Calculated properties

formula, space group, functional, result
TiNbMo, No. 107, r²SCAN, energy above the convex hull 39 meV per atom; cohesive energy 5.64 eV atom⁻¹; electronic density of states at the Fermi level N(E_F) 1.35 per eV per atom; Sommerfeld constant without mass enhancement 9.54 mJ/(mol K²); density 7.84 g/cm3
BaScSb, No. 139, r2SCAN+rVV10, energy above the convex hull 52 meV per atom; cohesive energy 4.07 eV atom⁻¹; electronic density of states at the Fermi level N(E_F) 0.64 per eV per atom; Sommerfeld constant without mass enhancement 4.53 mJ/(mol K²); density 5.16 g/cm3; energy of formation including the spin-orbit interaction -0.988 eV atom⁻¹
Sr2In2Ga, C2/m, r²SCAN, energy above the convex hull 30 meV per atom; cohesive energy 2.81 eV atom⁻¹; electronic density of states at the Fermi level N(E_F) 0.34 per eV per atom; Sommerfeld constant without mass enhancement 4.00 mJ/(mol K²); density 5.20 g/cm3
NbCoNi2, No. 38, r²SCAN, energy above the convex hull 13 meV per atom; cohesive energy 5.31 eV atom⁻¹; electronic density of states at the Fermi level N(E_F) 0.26 per eV per atom; Sommerfeld constant without mass enhancement 2.44 mJ/(mol K²); density 9.34 g/cm3
Pd4CuSn, No. 12, r²SCAN, energy above the convex hull 45 meV per atom; cohesive energy 4.26 eV atom⁻¹; electronic density of states at the Fermi level N(E_F) 0.39 per eV per atom; Sommerfeld constant without mass enhancement 5.46 mJ/(mol K²); density 11.06 g/cm3; energy of formation including the spin-orbit interaction -0.325 eV atom⁻¹
RbMn5Se8, No. 12, r²SCAN, energy above the convex hull 16 meV per atom; cohesive energy 3.52 eV atom⁻¹; electronic density of states at the Fermi level N(E_F) 0.45 per eV per atom; Sommerfeld constant without mass enhancement 15.0 mJ/(mol K²); density 5.19 g/cm3
Sr2CaAlGe2, No. 72, r²SCAN, energy above the convex hull 117 meV per atom; cohesive energy 3.38 eV atom⁻¹; electronic density of states at the Fermi level N(E_F) 0.37 per eV per atom; Sommerfeld constant without mass enhancement 5.22 mJ/(mol K²); density 3.69 g/cm3
Sr2IrCu3Ga4, P-4m2, r²SCAN, energy above the convex hull 53 meV per atom; cohesive energy 3.76 eV atom⁻¹; electronic density of states at the Fermi level N(E_F) 0.47 per eV per atom; Sommerfeld constant without mass enhancement 11.1 mJ/(mol K²); density 7.42 g/cm3; energy of formation including the spin-orbit interaction -0.382 eV atom⁻¹
ScRu2Al, P4/mmm, r²SCAN, energy above the convex hull 8 meV per atom; cohesive energy 5.68 eV atom⁻¹; electronic density of states at the Fermi level N(E_F) 0.87 per eV per atom; Sommerfeld constant without mass enhancement 8.20 mJ/(mol K²); density 7.72 g/cm3
FeRh2Al8, No. 71, r²SCAN, energy above the convex hull 43 meV per atom; cohesive energy 4.57 eV atom⁻¹; electronic density of states at the Fermi level N(E_F) 0.17 per eV per atom; Sommerfeld constant without mass enhancement 4.5 mJ/(mol K²); density 4.95 g/cm3
YMg4Pt15, No. 123, r²SCAN, energy above the convex hull 9 meV per atom; cohesive energy 5.51 eV atom⁻¹; electronic density of states at the Fermi level N(E_F) 0.91 per eV per atom; Sommerfeld constant without mass enhancement 43.2 mJ/(mol K²); density 16.59 g/cm3; energy of formation including the spin-orbit interaction -0.672 eV atom⁻¹
HfNbGaC, P-3m1, r²SCAN, energy above the convex hull 35 meV per atom; cohesive energy 6.53 eV atom⁻¹; electronic density of states at the Fermi level N(E_F) 0.28 per eV per atom; Sommerfeld constant without mass enhancement 2.64 mJ/(mol K²); density 9.58 g/cm3; energy of formation including the spin-orbit interaction -0.722 eV atom⁻¹
PdGeSe, No. 14, r²SCAN, energy above the convex hull 12 meV per atom; cohesive energy 3.93 eV atom⁻¹; electronic density of states at the Fermi level N(E_F) 0.06 per eV per atom; Sommerfeld constant without mass enhancement 0.42 mJ/(mol K²); density 7.38 g/cm3
ScIrAl5, No. 123, r²SCAN, energy above the convex hull 7 meV per atom; cohesive energy 4.85 eV atom⁻¹; electronic density of states at the Fermi level N(E_F) 0.27 per eV per atom; Sommerfeld constant without mass enhancement 4.48 mJ/(mol K²); density 5.19 g/cm3; energy of formation including the spin-orbit interaction -0.683 eV atom⁻¹
AgCd, Pm-3m, r²SCAN, energy above the convex hull 0.0 meV per atom; cohesive energy 2.03 eV atom⁻¹; electronic density of states at the Fermi level N(E_F) 0.25 per eV per atom; Sommerfeld constant without mass enhancement 1.18 mJ/(mol K²); density 9.78 g/cm3
ZrVCu2Ge4, No. 99, r²SCAN, energy above the convex hull 51 meV per atom; cohesive energy 4.50 eV atom⁻¹; electronic density of states at the Fermi level N(E_F) 0.22 per eV per atom; Sommerfeld constant without mass enhancement 4.08 mJ/(mol K²); density 7.64 g/cm3
Ba2Zn4Ge3Bi, No. 115, r²SCAN, energy above the convex hull 47 meV per atom; cohesive energy 2.81 eV atom⁻¹; electronic density of states at the Fermi level N(E_F) 0.20 per eV per atom; Sommerfeld constant without mass enhancement 4.7 mJ/(mol K²); density 6.87 g/cm3; energy of formation including the spin-orbit interaction -0.415 eV atom⁻¹
Sr5CaAu6, No. 71, r²SCAN, energy above the convex hull 63 meV per atom; cohesive energy 3.40 eV atom⁻¹; electronic density of states at the Fermi level N(E_F) 0.68 per eV per atom; Sommerfeld constant without mass enhancement 19.3 mJ/(mol K²); density 8.55 g/cm3; energy of formation including the spin-orbit interaction -0.756 eV atom⁻¹
Sr3Ga2Ge3, Cmcm, r²SCAN, energy above the convex hull 84 meV per atom; cohesive energy 3.41 eV atom⁻¹; electronic density of states at the Fermi level N(E_F) 0.20 per eV per atom; Sommerfeld constant without mass enhancement 3.76 mJ/(mol K²); density 5.07 g/cm3
Sc6Ge2TeS3, No. 12, r²SCAN, energy above the convex hull 52 meV per atom; cohesive energy 5.17 eV atom⁻¹; electronic density of states at the Fermi level N(E_F) 0.30 per eV per atom; Sommerfeld constant without mass enhancement 8.4 mJ/(mol K²); density 4.38 g/cm3; energy of formation including the spin-orbit interaction -1.585 eV atom⁻¹
HfCo12B6, No. 166, r²SCAN, energy above the convex hull 109 meV per atom; cohesive energy 5.46 eV atom⁻¹; electronic density of states at the Fermi level N(E_F) 0.62 per eV per atom; Sommerfeld constant without mass enhancement 27.7 mJ/(mol K²); density 8.75 g/cm3; energy of formation including the spin-orbit interaction -0.181 eV atom⁻¹
Hf3Si, No. 221, r²SCAN, energy above the convex hull 307 meV per atom; cohesive energy 6.22 eV atom⁻¹; electronic density of states at the Fermi level N(E_F) 0.60 per eV per atom; Sommerfeld constant without mass enhancement 5.68 mJ/(mol K²); density 12.17 g/cm3; energy of formation including the spin-orbit interaction -0.285 eV atom⁻¹
La2PdAu3, No. 25, r²SCAN, energy above the convex hull 22 meV per atom; cohesive energy 4.57 eV atom⁻¹; electronic density of states at the Fermi level N(E_F) 0.63 per eV per atom; Sommerfeld constant without mass enhancement 8.88 mJ/(mol K²); density 11.23 g/cm3; energy of formation including the spin-orbit interaction -0.879 eV atom⁻¹
Au8In2Ga, Immm, r²SCAN, energy above the convex hull 23 meV per atom; cohesive energy 3.31 eV atom⁻¹; electronic density of states at the Fermi level N(E_F) 0.28 per eV per atom; Sommerfeld constant without mass enhancement 7.2 mJ/(mol K²); density 15.2 g/cm3; energy of formation including the spin-orbit interaction -0.122 eV atom⁻¹
TeSeBr, No. 63, r2SCAN+rVV10, energy above the convex hull 53 meV per atom; cohesive energy 2.35 eV atom⁻¹; electronic density of states at the Fermi level N(E_F) 0.25 per eV per atom; Sommerfeld constant without mass enhancement 1.77 mJ/(mol K²); density 5.11 g/cm3; energy of formation including the spin-orbit interaction -0.121 eV atom⁻¹
Zr4ZnSi, No. 124, r²SCAN, energy above the convex hull 23 meV per atom; cohesive energy 5.31 eV atom⁻¹; electronic density of states at the Fermi level N(E_F) 0.97 per eV per atom; Sommerfeld constant without mass enhancement 13.68 mJ/(mol K²); density 6.42 g/cm3
ZrFe2Pd8, No. 12, r²SCAN, energy above the convex hull 44 meV per atom; cohesive energy 4.71 eV atom⁻¹; electronic density of states at the Fermi level N(E_F) 0.55 per eV per atom; Sommerfeld constant without mass enhancement 14.2 mJ/(mol K²); density 10.59 g/cm3
La6Ga2Ge, No. 71, r²SCAN, energy above the convex hull 88 meV per atom; cohesive energy 4.18 eV atom⁻¹; electronic density of states at the Fermi level N(E_F) 0.87 per eV per atom; Sommerfeld constant without mass enhancement 18.45 mJ/(mol K²); density 6.20 g/cm3
K4LiPa3Te8, R-3m, r2SCAN+rVV10, energy above the convex hull 24 meV per atom; cohesive energy 4.07 eV atom⁻¹; electronic density of states at the Fermi level N(E_F) 0.45 per eV per atom; Sommerfeld constant without mass enhancement 17.0 mJ/(mol K²); density 5.51 g/cm3; energy of formation including the spin-orbit interaction -1.191 eV atom⁻¹
Ti3Mo2Au, No. 123, r²SCAN, energy above the convex hull 43 meV per atom; cohesive energy 5.05 eV atom⁻¹; electronic density of states at the Fermi level N(E_F) 0.92 per eV per atom; Sommerfeld constant without mass enhancement 12.96 mJ/(mol K²); density 9.15 g/cm3; energy of formation including the spin-orbit interaction -0.270 eV atom⁻¹
Zn5Al, No. 65, r²SCAN, energy above the convex hull 37 meV per atom; cohesive energy 1.79 eV atom⁻¹; electronic density of states at the Fermi level N(E_F) 0.30 per eV per atom; Sommerfeld constant without mass enhancement 4.26 mJ/(mol K²); density 6.66 g/cm3
SrPdSn4, No. 63, r²SCAN, energy above the convex hull 66 meV per atom; cohesive energy 3.58 eV atom⁻¹; electronic density of states at the Fermi level N(E_F) 0.46 per eV per atom; Sommerfeld constant without mass enhancement 6.48 mJ/(mol K²); density 7.14 g/cm3; energy of formation including the spin-orbit interaction -0.423 eV atom⁻¹